Formula; Symmetry; Method; Total magnetic moment per formula unit [μB]
LiBaPt; P4/nmm; DFT (r2SCAN); 0.00